{"formula": "TiAl2O5", "sg": "Cm, No. 8", "xc": "HSE", "unit cell volume [Å³]": 156.8, "number of atoms in the cell": 16}
{"formula": "AlInB2Sb4", "sg": "Cm, No. 8", "xc": "GGA-PBEsol", "unit cell volume (16 atoms) [Å³]": 391.8}
{"formula": "AlGa4P4As", "sg": "Imm2, No. 44", "xc": "MACE-MPA-0 (machine-learned potential)", "unit cell volume [Å³]": 427.6, "number of atoms in the cell": 20}
{"formula": "CoF3", "sg": "R-3c, No. 167", "xc": "GGA-PBE", "remark": "doubtful", "unit cell volume (hexagonal axes) [Å³]": 284.5, "number of formula units Z": 6}
{"formula": "TaNiSr4O8", "sg": "Cmcm, No. 63", "xc": "r2SCAN+U", "unit cell volume [Å³]": 771.7, "number of atoms in the cell": 56, "volume per atom [Å³]": 13.78}
{"formula": "Mo5Ta3", "sg": "Im-3m, No. 229", "xc": "PET-OMAD-S (machine-learned potential)", "unit cell volume [Å³]": 256.9, "number of formula units Z": 2}
{"formula": "tetragonal Zn3P2", "xc": "r²SCAN", "unit cell volume (Z = 8) [Å³]": 731.6}
{"formula": "Al2LaCa", "sg": "Fm-3m, No. 225", "xc": "r²SCAN", "unit cell volume (Z = 4) [Å³]": 426.7}
{"formula": "MoRu6Si6", "sg": "P6/mmm, No. 191", "xc": "MACE-MPA-0 (machine-learned potential)", "unit cell volume [Å³]": 182.6, "number of formula units Z": 1}
{"formula": "TiNa2TeO6", "sg": "R-3, No. 148", "xc": "MACE-MPA-0 (machine-learned potential)", "unit cell volume (hexagonal axes, 30 atoms) [Å³]": 343.7}
{"formula": "Ga3Y6In2Si", "sg": "I4mm, No. 107", "xc": "HSE12+SOC", "unit cell volume [Å³]": 568.5, "number of atoms in the cell": 24}
{"formula": "PtS", "sg": "P4_2/mmc, No. 131", "xc": "r²SCAN", "unit cell volume [Å³]": 74.70, "number of formula units Z": 2}
{"formula": "OsBiO4", "sg": "P2_1/c, No. 14", "xc": "HSE", "unit cell volume (Z = 4) [Å³]": 313.9}
{"formula": "HfZrNiSi2", "sg": "C2/m", "xc": "r²SCAN", "unit cell volume (20 atoms) [Å³]": 314.8}
{"formula": "GaYTe2H2", "sg": "Pmm2, No. 25", "xc": "PET-MAD-S 1.6 (machine-learned potential)", "unit cell volume (6 atoms) [Å³]": 122.6}
{"formula": "Cs3HgMn2Br9", "sg": "R3m", "xc": "r2SCAN+U+rVV10", "unit cell volume (hexagonal axes) [Å³]": 1476, "number of atoms in the cell": 45}
{"formula": "Co3O4", "sg": "Fd-3m, No. 227", "xc": "RPBE", "unit cell volume (56 atoms) [Å³]": 548.2}
{"formula": "Sn5Mg", "sg": "R32, No. 155", "xc": "HSE", "unit cell volume (hexagonal axes) [Å³]": 468.7, "number of formula units Z": 3, "volume per atom [Å³]": 26.04}
{"formula": "CdZn4S3Se2", "sg": "Immm, No. 71", "xc": "MACE-MPA-0 (machine-learned potential)", "unit cell volume [Å³]": 371.3, "number of formula units Z": 2}
{"formula": "Mg2Si", "sg": "Fm-3m", "xc": "PET-OMat-S (machine-learned potential)", "unit cell volume [Å³]": 258.0, "number of formula units Z": 4}
{"formula": "Pb7S2SeTe4", "sg": "R3m", "xc": "r²SCAN", "unit cell volume (hexagonal axes, Z = 3) [Å³]": 1326}
{"formula": "K2Si4O9 wadeite", "xc": "r²SCAN", "unit cell volume [Å³]": 361.2, "number of formula units Z": 2}
{"formula": "Al4CoTa2", "sg": "Cm, No. 8", "xc": "r²SCAN", "unit cell volume [Å³]": 213.8, "number of formula units Z": 2}
{"formula": "ScHg2CsCl6", "sg": "I-4m2, No. 119", "xc": "r2SCAN+rVV10", "unit cell volume [Å³]": 730.6, "number of formula units Z": 2, "volume per atom [Å³]": 36.53}